Calculated properties

Ca3Ag4Si4 (Immm, no. 71) was studied in r²SCAN, where its single-crystal elastic constant C11 equals 80.2 GPa, its single-crystal elastic constant C12 equals 38.0 GPa, its single-crystal elastic constant C13 equals 54.2 GPa, its single-crystal elastic constant C22 equals 132 GPa, its single-crystal elastic constant C23 equals 66.6 GPa and its single-crystal elastic constant C33 equals 119 GPa. CaPtAuGe2 (P4/nmm, no. 129) was studied in r²SCAN, where its single-crystal elastic constant C11 equals 151 GPa, its single-crystal elastic constant C12 equals 61.1 GPa, its single-crystal elastic constant C13 equals 94.2 GPa, its single-crystal elastic constant C33 equals 155 GPa, its single-crystal elastic constant C44 equals 25.6 GPa and its single-crystal elastic constant C66 equals 13.4 GPa. Ca2Rh2InSn3 (Cm, no. 8) was studied in r²SCAN, where its single-crystal elastic constant C46 equals 0.1 GPa. Within r²SCAN, Ba2Cu2ThS5 (C2/m) is found to have a single-crystal elastic constant C11 of 77.0 GPa, a single-crystal elastic constant C12 of 37.8 GPa, a single-crystal elastic constant C13 of 40.4 GPa, a single-crystal elastic constant C22 of 114 GPa, a single-crystal elastic constant C23 of 22.6 GPa and a single-crystal elastic constant C33 of 89.7 GPa. Sr2FeF7 (P2_1/c, no. 14) was studied in r2SCAN+U, where its single-crystal elastic constant C46 equals 1.3 GPa. Tb10B2Br15 (P-1) was studied in r2SCAN+rVV10, where its single-crystal elastic constant C44 equals 30.8 GPa, its single-crystal elastic constant C55 equals 16.2 GPa, its single-crystal elastic constant C66 equals 17.8 GPa, its single-crystal elastic constant C14 equals 2.8 GPa, its single-crystal elastic constant C15 equals -2.2 GPa and its single-crystal elastic constant C16 equals -4.0 GPa. Within r²SCAN, IrZn13 (C2/m, no. 12) is found to have a single-crystal elastic constant C44 of 53.0 GPa, a single-crystal elastic constant C55 of 46.4 GPa, a single-crystal elastic constant C66 of 69.7 GPa, a single-crystal elastic constant C15 of 0.8 GPa, a single-crystal elastic constant C25 of -2.8 GPa and a single-crystal elastic constant C35 of 14.7 GPa. In2P2S6 (Pc, no. 7) was studied in r2SCAN+rVV10, where its single-crystal elastic constant C11 equals 46.4 GPa, its single-crystal elastic constant C12 equals 9.0 GPa, its single-crystal elastic constant C13 equals 17.0 GPa, its single-crystal elastic constant C22 equals 24.3 GPa, its single-crystal elastic constant C23 equals 8.0 GPa and its single-crystal elastic constant C33 equals 39.3 GPa. ordered Ge0.5Si0.5F3 (Fmmm, no. 69) was studied in r2SCAN+rVV10 (remark: elastically unstable), where its single-crystal elastic constant C44 equals -2.8 GPa, its single-crystal elastic constant C55 equals -2.3 GPa and its single-crystal elastic constant C66 equals 7.8 GPa. Within r²SCAN, CoPdSn4 (R-3m) is found to have a single-crystal elastic constant C11 of 142 GPa, a single-crystal elastic constant C12 of 74.6 GPa, a single-crystal elastic constant C13 of 74.9 GPa, a single-crystal elastic constant C33 of 137 GPa, a single-crystal elastic constant C44 of 40.6 GPa and a single-crystal elastic constant C14 of 1.4 GPa. Mo2Pd3Pt (Pmm2, no. 25) was studied in r²SCAN, where its single-crystal elastic constant C44 equals 155 GPa, its single-crystal elastic constant C55 equals 72.7 GPa and its single-crystal elastic constant C66 equals 148 GPa. C28H28CoN2O12 (P-1, no. 2) was studied in r2SCAN+rVV10, where its single-crystal elastic constant C44 equals 30.6 GPa, its single-crystal elastic constant C55 equals 9.4 GPa, its single-crystal elastic constant C66 equals 12.9 GPa, its single-crystal elastic constant C14 equals -3.4 GPa, its single-crystal elastic constant C15 equals -0.3 GPa and its single-crystal elastic constant C16 equals -3.7 GPa. Within r2SCAN+rVV10, C10H17Br2N3 (P2_1, no. 4) is found to have a single-crystal elastic constant C44 of 6.7 GPa, a single-crystal elastic constant C55 of 4.6 GPa, a single-crystal elastic constant C66 of 4.8 GPa, a single-crystal elastic constant C15 of -0.7 GPa, a single-crystal elastic constant C25 of 0.5 GPa and a single-crystal elastic constant C35 of -2.3 GPa. Within r²SCAN, LaAgNb2O7 (I-4m2) is found to have a single-crystal elastic constant C11 of 270 GPa, a single-crystal elastic constant C12 of 34.5 GPa, a single-crystal elastic constant C13 of 77.1 GPa, a single-crystal elastic constant C33 of 119 GPa, a single-crystal elastic constant C44 of 6.8 GPa and a single-crystal elastic constant C66 of 61.4 GPa. Within r²SCAN, FePd3 (P6_3/mmc, no. 194) is found to have a single-crystal elastic constant C11 of 259 GPa, a single-crystal elastic constant C12 of 150 GPa, a single-crystal elastic constant C13 of 137 GPa, a single-crystal elastic constant C33 of 302 GPa and a single-crystal elastic constant C44 of 34.3 GPa. AuP2 (Cmmm, no. 65) was studied in r²SCAN, where its single-crystal elastic constant C11 equals 180 GPa, its single-crystal elastic constant C12 equals 37.3 GPa, its single-crystal elastic constant C13 equals 15.8 GPa, its single-crystal elastic constant C22 equals 194 GPa, its single-crystal elastic constant C23 equals 94.1 GPa and its single-crystal elastic constant C33 equals 206 GPa. Within r²SCAN, In4Sb2S9 (P-3c1) is found to have a single-crystal elastic constant C11 of 112 GPa, a single-crystal elastic constant C12 of 64.8 GPa, a single-crystal elastic constant C13 of 56.5 GPa, a single-crystal elastic constant C33 of 108 GPa, a single-crystal elastic constant C44 of 24.8 GPa and a single-crystal elastic constant C14 of -0.6 GPa. Within r2SCAN+rVV10, Td-MoTe2 is found to have a single-crystal elastic constant C44 of 0.7 GPa, a single-crystal elastic constant C55 of 20.7 GPa and a single-crystal elastic constant C66 of 48.7 GPa. Li2NiO3 (C2/m, no. 12) was studied in r2SCAN+U, where its single-crystal elastic constant C11 equals 309 GPa, its single-crystal elastic constant C12 equals 75.2 GPa, its single-crystal elastic constant C13 equals 53.3 GPa, its single-crystal elastic constant C22 equals 311 GPa, its single-crystal elastic constant C23 equals 51.6 GPa and its single-crystal elastic constant C33 equals 237 GPa. Ag8SF6 (R-3) was studied in r²SCAN, where its single-crystal elastic constant C11 equals 81.6 GPa, its single-crystal elastic constant C12 equals 70.2 GPa, its single-crystal elastic constant C13 equals 67.2 GPa, its single-crystal elastic constant C33 equals 80.1 GPa, its single-crystal elastic constant C44 equals 6.0 GPa and its single-crystal elastic constant C14 equals -1.2 GPa. Within r²SCAN, Pd9SnSb2 (P4/mmm, no. 123) is found to have a single-crystal elastic constant C11 of 214 GPa, a single-crystal elastic constant C12 of 132 GPa, a single-crystal elastic constant C13 of 135 GPa, a single-crystal elastic constant C33 of 214 GPa, a single-crystal elastic constant C44 of 54.5 GPa and a single-crystal elastic constant C66 of 54.7 GPa. ThTl3 (Pm-3m, no. 221) was studied in r²SCAN, where its single-crystal elastic constant C11 equals 91.5 GPa, its single-crystal elastic constant C12 equals 53.1 GPa and its single-crystal elastic constant C44 equals 32.5 GPa. FrAcS2 (R-3m, no. 166) was studied in r2SCAN+rVV10, where its single-crystal elastic constant C11 equals 70.4 GPa, its single-crystal elastic constant C12 equals 22.8 GPa, its single-crystal elastic constant C13 equals 24.4 GPa, its single-crystal elastic constant C33 equals 62.4 GPa, its single-crystal elastic constant C44 equals 20.1 GPa and its single-crystal elastic constant C14 equals 8.2 GPa. Ag2TeO5 (Cc) was studied in r²SCAN, where its single-crystal elastic constant C46 equals 13.7 GPa.